Simulation summary

At the phonons at Γ and the response to a field (r²SCAN+rVV10) level, Ag2ZnGeTe4 [I-4] (temperature: 900, bands: hse06, carriers: holes, doping: 19) shows a total (electronic + ionic) dielectric constant passed to AMSET of 13.7 and an effective phonon energy for polar optical scattering of 19 meV.
At the r2SCAN level, BaPdCdGa [R3m] (uniaxial [0001] strain of -1%) shows a mean density of states in a window of roughly ±0.2 eV centred on EF of 0.576 states/eV per atom, a mean Fermi velocity ⟨vF⟩ of 5.031 10⁵ m/s, a strain energy of 0.406 meV atom⁻¹ and a tension-positive uniaxial stress of -0.412 GPa.
According to r²SCAN+rVV10, ReNClF5 [P21/m] has an abs(CQ) for N of 1.55 MHz, a highest N NQR frequency of 1.17 MHz, a Cl-site Vzz of 46.6 ×10²¹ V/m², an electric field gradient asymmetry η at the chlorine nucleus of 0.02, an abs(CQ) for Cl of 92.1 MHz and a highest Cl NQR frequency of 46.0 MHz.
At the r²SCAN+DMFT at 600 K with a fixed double counting level, RuGe2 [C2/m] shows a magnetic-ion contribution to the states at the poorer edge of the DMFT gap (0 if there is no gap or a wide band sets it) of 0.00 %.
At the r2SCAN level, TaCu4Au5 [P4/mmm] shows an ε″ (interband, 3 eV) of 8.1 and an ε″ (interband, 5 eV) of 6.2.
According to r²SCAN+U, KCuNiF6 [Ima2] has a formation energy relative to the convex hull of 5 meV atom⁻¹ and a density of 3.54 g/cc.
According to r²SCAN+U, CrReO4 [C2/m] has a B/G of 2.07, a longitudinal wave velocity of 7.07 km/s, a transverse elastic wave velocity vt of 3.83 km/s, an average speed of sound of 4.28 km/s, a ΘD of 586 K and a minimum lattice contribution to the thermal conductivity of 1.7 W/mK.
At the r²SCAN+rVV10 level, hexagonal CaIn2P2 (0001) grown on cubic RuSi (100) shows an interface separation energy of 2.61 J/m², a shortest distance across the interface of 2.62 Å and an interface dipole (ID) of -0.31 eV.
According to r²SCAN+rVV10, ZrGeSe3S [Cmc21] has a ⟨V_Bader⟩(Zr) of 13.0 Å³, a ⟨V_Bader⟩(Ge) of 17.7 Å³, a ⟨V_Bader⟩(Se) of 29.2 Å³ and a ⟨V_Bader⟩(S) of 25.8 Å³.
At the PBEsol+DMFT at 600 K with a fixed double counting, paramagnetic level, FePd [P21/m] (double counting: fixed, bands: pbesol, kelvin: 600) shows an energy gap from paramagnetic DMFT of 0.0 eV, a DMFT long-time local moment along one axis in the paramagnetic state, maximum over sites of 2.82 Bohr magnetons and a largest single-axis instantaneous local moment from dynamical mean-field theory of 2.96 Bohr magnetons.
At the r2SCAN level, NiRh2Pt5 [Fmmm] shows a net magnetization of 0.64 μB per atom.
According to r2SCAN, FrNpF6 [R-3] has a magnetisation μ0M of 0.15 T.
According to r2SCAN, MgAl10O16 [R3m] has a highest directional κL at 300 K (r2SCAN) of 26.04 W/mK.
At the r2SCAN level, Ti2MnRh3 [P4/mmm] shows an elastic modulus c11 of 236 GPa, an elastic modulus c12 of 201 GPa, an elastic modulus c13 of 138 GPa, an elastic modulus c33 of 282 GPa, an elastic modulus c44 of 76.3 GPa and an elastic modulus c66 of 89.8 GPa.
At the HSE06 level, Nb2TaV3 [R-3m] shows a ΔHf of -0.02 eV atom⁻¹.
According to r2SCAN, CuCrTiSe4 [Imma] (remark: metallic, and in good metals electrons carry most of the heat) has a B/G of 2.48, a longitudinal wave velocity of 4.71 km/s, a transverse elastic wave velocity vt of 2.41 km/s, an average speed of sound of 2.70 km/s, a ΘD of 294 K and a minimum lattice contribution to the thermal conductivity of 0.71 W/mK.
According to PBEsol on HSE06 bands + spin-orbit coupling, p-type conduction in monoclinic HfO2 [P21/c] (remark: At their thermal speed the carriers would travel less than 0.5 nm between collisions, so transport in bands, which the calculation assumes, doesn't hold) has a phonon cutoff energy of 98 meV.
According to r2SCAN, TiMo2Si2C5 [P3m1] has a lowest zone-center optical phonon frequency (negative if imaginary) of 67.16 cm-1.
At the WC level, MoGeO2 [R-3m] (uniaxially strained by -3% along [11-20], zero transverse strain) (remark: doubtful) shows a mean density of states in a window of roughly ±0.2 eV centred on EF of 0.326 states/eV per atom.
According to HSE06 + spin-orbit coupling, Ca3GeO [Pnma] has a Sc (undoped, 900 K) of 22 μV K⁻¹.
At the r2SCAN level, Ba2IrTaO6 [Fm-3m] shows a modulus of rigidity of 96.5 GPa, a Young modulus of 247 GPa, a Poisson ratio of 0.28, a density of 9.24 g/cc, a modulus of hydrostatic compression of 188 GPa and an A^U of 0.37.
According to r2SCAN, the (103) surface of SrNi2P2 [I4/mmm] (ending in Ni over P) has a tensile surface stress τ averaged over in-plane directions of 0.7 N/m.
According to r²SCAN+rVV10, Ti4Nb2ZnSb [Pmmm] has a net magnetization of 0.00 μB per atom.
At the r2SCAN level, Mg2IrH7 [R-3m] shows a formation energy relative to the convex hull of 3 meV atom⁻¹, an atomisation energy per atom of 3.07 eV atom⁻¹, a density of 4.07 g/cc and a formation energy E_f calculated with spin–orbit coupling (SOC) of -0.377 eV atom⁻¹.
At the PET-MAD-S 1.6 (machine-learned potential) level, CaLi4P2 [R-3m] shows a G_VRH of 40.46 GPa, an isotropic Young's modulus in the Voigt–Reuss–Hill (VRH) scheme of 93.42 GPa, a c11 of 116.0 GPa, a c12 of 21.53 GPa, a c13 of 8.91 GPa and a c33 of 98.03 GPa.
According to r²SCAN shifted to the HSE06 gap, LaAgPF [P4/nmm] has a theoretical absorption onset relative to the band gap of 0.08 eV, an absorption threshold for vertical transitions at α = 10 μm⁻¹ of 2.23 eV, a direct-transition absorption coefficient α(589 nm) of 3.6 per μm and an ideal PCE at 0.5 μm absorber thickness (direct transitions only) of 9.9 %.
At the r²SCAN+U level, MgMnTi(PO4)3 [Cc] shows an elastic modulus c44 of 53.4 GPa, an elastic modulus c55 of 39.7 GPa, an elastic modulus c66 of 45.3 GPa, an elastic modulus c15 of -8.6 GPa, an elastic modulus c25 of 16.1 GPa and an elastic modulus c35 of 30.8 GPa.
At the r2SCAN level, CeLuCu2O2S2 [P4mm] shows a ΔHf of -2.18 eV atom⁻¹.
According to r2SCAN, La2SnSb [R-3m] has an E_surf for the lowest-energy termination of the most easily formed face of 0.50 J/m² and an electron work function for the energetically most favorable surface orientation and termination of 2.75 eV.
At the PET-OMat-S (machine-learned potential) level, MnSiO3 [R-3] (remark: without LO-TO splitting) shows an ω_max(Γ) of 749 cm-1.
At the r²SCAN+U+rVV10 level, TlCrI4 [C2/c] shows a mean Cr spin magnetic moment including the spin polarization it induces of 3 Bohr magnetons.
At the vdW-DF-cx level, LaScHfPt2 [F222] shows a mean density of states in a window of roughly ±0.4 eV centred on EF of 0.848 states/eV per atom.